Computed values

* Ba2Sr2As2O in No. 139: r²SCAN + SOC valence spin splitting 0.00 meV, valence spin splitting coefficient α 0.00 eV Å, conduction spin splitting 0.00 meV, conduction spin splitting coefficient α 0.00 eV Å
* CdY2PbO6 in R3: SevenNet-l3i5 (machine-learned potential) (remark: without LO-TO splitting) highest zone-center phonon 547 cm⁻¹
* Cu3Te2 in No. 113: r²SCAN states at Fermi level with spin-orbit coupling 0.72 per eV per atom
* Cmcm Ta3N5(001) on C2/m As2Te3(100): r²SCAN+rVV10 with HSE06 band edges valence offset (film less substrate) -0.270 eV, conduction offset (film less substrate) 1.30 eV